Within PBE+D3, NiPS3 (space group C2/m) (remark: D3 may have made this false) is found to have a ΔE_f of -0.29 eV/atom.